DFT results

Formula & Symmetry & System & Functional & Result \\
\hline
Hf2 N2 Se1 & P6$_{3}$/mmc, hexagonal & temperature: 300 & r2SCAN+rVV10 & lattice thermal conductivity along the most conductive direction at 300 K (BTE, r2SCAN) 22.68 W/mK; vdW-corrected r2SCAN phonon thermal conductivity κ$_{ph}$ in the direction of poorest heat conduction at 300 K 10.08 W/mK; ratio of the largest to the smallest principal lattice thermal conductivity at 300 K in r2SCAN with van der Waals interactions 2.3; Tr(κ$_{L}$)/3 of the isotopically pure material at 300 K (BTE, r2SCAN functional) 20.21 W/mK; r2SCAN+vdW average phonon linewidth-to-frequency ratio at 300 K 0.6 %; off-diagonal fraction κ$_{OD}$/κ$_{L}$ at 300 K (BTE, r2SCAN) 1 % \\
As1 Be2 Li2 P1 & P4/nmm, tetragonal & temperature: 300 & r2SCAN meta-GGA & lattice thermal conductivity along the most conductive direction at 300 K (BTE, r2SCAN) 9.09 W/mK; κ$_{lat}$ along the lowest-conductivity axis (T = 300 K, r²SCAN) 2.51 W/mK; κ$_{L}$,max/κ$_{L}$,min (r2SCAN, 300 K) 3.6; Tr(κ$_{L}$)/3 of the isotopically pure material at 300 K (BTE, r2SCAN functional) 6.94 W/mK; r2SCAN BTE mode-averaged phonon linewidth normalized by frequency at 300 K 2.5 %; off-diagonal fraction κ$_{OD}$/κ$_{L}$ at 300 K (BTE, r2SCAN) 5 % \\
LaYO2Te & P4/nmm & temperature: 300 & r2SCAN meta-GGA & lattice thermal conductivity along the most conductive direction at 300 K (BTE, r2SCAN) 6.22 W/mK; κ$_{lat}$ along the lowest-conductivity axis (T = 300 K, r²SCAN) 1.81 W/mK; κ$_{L}$,max/κ$_{L}$,min (r2SCAN, 300 K) 3.4; Tr(κ$_{L}$)/3 of the isotopically pure material at 300 K (BTE, r2SCAN functional) 4.79 W/mK; mean relative phonon linewidth at 300 K (r2SCAN) 2.1 %; off-diagonal fraction κ$_{OD}$/κ$_{L}$ at 300 K (BTE, r2SCAN) 3 % \\
Be1 Li2 O4 Si1 & I$\bar{4}$2m, tetragonal & temperature: 300 & r2SCAN meta-GGA & lattice thermal conductivity along the most conductive direction at 300 K (BTE, r2SCAN) 67.88 W/mK; Tr(κ$_{L}$)/3 of the isotopically pure material at 300 K (BTE, r2SCAN functional) 57.02 W/mK; 4ph scattering rate Γ$_{4ph}$ normalised by the total rate for heat-carrying modes at 300 K (BTE with r2SCAN force constants) 3 %; phonon MFP at 50% of cumulative κ$_{L}$ at 300 K from the Boltzmann transport equation with r2SCAN 48.2 nm \\
Na2LiAlF6 & P21/c & temperature: 300 & r2SCAN meta-GGA & lattice thermal conductivity along the most conductive direction at 300 K (BTE, r2SCAN) 2.46 W/mK; Tr(κ$_{L}$)/3 of the isotopically pure material at 300 K (BTE, r2SCAN functional) 2.25 W/mK; 4ph scattering rate Γ$_{4ph}$ normalised by the total rate for heat-carrying modes at 300 K (BTE with r2SCAN force constants) 17 %; phonon MFP at 50% of cumulative κ$_{L}$ at 300 K from the Boltzmann transport equation with r2SCAN 12.8 nm \\
B2 S4 Sr1 & I422, tetragonal & temperature: 300 & r2SCAN+rVV10 & lattice thermal conductivity along the most conductive direction at 300 K (BTE, r2SCAN) 23.24 W/mK; vdW-corrected r2SCAN phonon thermal conductivity κ$_{ph}$ in the direction of poorest heat conduction at 300 K 4.20 W/mK; ratio of the largest to the smallest principal lattice thermal conductivity at 300 K in r2SCAN with van der Waals interactions 5.5; Tr(κ$_{L}$)/3 of the isotopically pure material at 300 K (BTE, r2SCAN functional) 10.93 W/mK; r2SCAN+vdW average phonon linewidth-to-frequency ratio at 300 K 1.2 %; off-diagonal fraction κ$_{OD}$/κ$_{L}$ at 300 K (BTE, r2SCAN) 2 % \\
double perovskite Ca$_{2}$AlTaO$_{6}$ & - & temperature: 300, grain: 20 & r2SCAN meta-GGA & lattice thermal conductivity along the most conductive direction at 300 K (BTE, r2SCAN) 6.93 W/mK; Tr(κ$_{L}$)/3 of the isotopically pure material at 300 K (BTE, r2SCAN functional) 6.52 W/mK; 4ph scattering rate Γ$_{4ph}$ normalised by the total rate for heat-carrying modes at 300 K (BTE with r2SCAN force constants) 6 %; phonon MFP at 50% of cumulative κ$_{L}$ at 300 K from the Boltzmann transport equation with r2SCAN 38.0 nm \\
Ca1 O4 Rh2 & P2/m, monoclinic & temperature: 300, grain: 20 & r2SCAN meta-GGA & lattice thermal conductivity along the most conductive direction at 300 K (BTE, r2SCAN) 42.56 W/mK; Tr(κ$_{L}$)/3 of the isotopically pure material at 300 K (BTE, r2SCAN functional) 25.86 W/mK; 4ph scattering rate Γ$_{4ph}$ normalised by the total rate for heat-carrying modes at 300 K (BTE with r2SCAN force constants) 6 %; phonon MFP at 50% of cumulative κ$_{L}$ at 300 K from the Boltzmann transport equation with r2SCAN 49.3 nm \\
Ba1 I3 Tl1 & Pnma, orthorhombic & temperature: 300 & r2SCAN+rVV10 & lattice thermal conductivity along the most conductive direction at 300 K (BTE, r2SCAN) 0.42 W/mK; worst-direction phonon thermal conductivity k$_{ph}$ at 300 K (Boltzmann transport, r2SCAN) 0.28 W/mK; r2SCAN Boltzmann-transport lattice thermal conductivity anisotropy (highest/lowest direction) at 300 K 1.50; Tr(κ$_{L}$)/3 of the isotopically pure material at 300 K (BTE, r2SCAN functional) 0.33 W/mK; r2SCAN+vdW average phonon linewidth-to-frequency ratio at 300 K 6.1 %; relative coherence contribution to the lattice thermal conductivity at 300 K (dispersion-corrected r2SCAN) 36 % \\
P1 Rh1 S1 & Pca2$_{1}$, orthorhombic & temperature: 300 & r2SCAN meta-GGA & lattice thermal conductivity along the most conductive direction at 300 K (BTE, r2SCAN) 41.06 W/mK; worst-direction phonon thermal conductivity k$_{ph}$ at 300 K (Boltzmann transport, r2SCAN) 33.61 W/mK; r2SCAN Boltzmann-transport lattice thermal conductivity anisotropy (highest/lowest direction) at 300 K 1.22; Tr(κ$_{L}$)/3 of the isotopically pure material at 300 K (BTE, r2SCAN functional) 38.60 W/mK; r2SCAN BTE mode-averaged phonon linewidth normalized by frequency at 300 K 0.2 %; off-diagonal fraction κ$_{OD}$/κ$_{L}$ at 300 K (BTE, r2SCAN) 0.0 % \\
B2 Ba1 S4 & I422, tetragonal & temperature: 300 & r2SCAN meta-GGA & lattice thermal conductivity along the most conductive direction at 300 K (BTE, r2SCAN) 20.51 W/mK; κ$_{lat}$ along the lowest-conductivity axis (T = 300 K, r²SCAN) 3.11 W/mK; κ$_{L}$,max/κ$_{L}$,min (r2SCAN, 300 K) 6.6; Tr(κ$_{L}$)/3 of the isotopically pure material at 300 K (BTE, r2SCAN functional) 9.20 W/mK; mean relative phonon linewidth at 300 K (r2SCAN) 1.6 %; off-diagonal fraction κ$_{OD}$/κ$_{L}$ at 300 K (BTE, r2SCAN) 3 % \\
Ge1 Pt1 Se1 & P2$_{1}$3, cubic & temperature: 300 & r2SCAN meta-GGA & lattice thermal conductivity along the most conductive direction at 300 K (BTE, r2SCAN) 17.26 W/mK; worst-direction phonon thermal conductivity k$_{ph}$ at 300 K (Boltzmann transport, r2SCAN) 17.26 W/mK; r2SCAN Boltzmann-transport lattice thermal conductivity anisotropy (highest/lowest direction) at 300 K 1.00; Tr(κ$_{L}$)/3 of the isotopically pure material at 300 K (BTE, r2SCAN functional) 17.91 W/mK; r2SCAN BTE mode-averaged phonon linewidth normalized by frequency at 300 K 0.3 %; off-diagonal fraction κ$_{OD}$/κ$_{L}$ at 300 K (BTE, r2SCAN) 0.0 % \\
Ho1 O2 Pr1 Te1 & I4mm, tetragonal & temperature: 300 & r2SCAN meta-GGA & lattice thermal conductivity along the most conductive direction at 300 K (BTE, r2SCAN) 6.17 W/mK; Tr(κ$_{L}$)/3 of the isotopically pure material at 300 K (BTE, r2SCAN functional) 4.71 W/mK; 4ph scattering rate Γ$_{4ph}$ normalised by the total rate for heat-carrying modes at 300 K (BTE with r2SCAN force constants) 12 %; phonon MFP at 50% of cumulative κ$_{L}$ at 300 K from the Boltzmann transport equation with r2SCAN 7.1 nm \\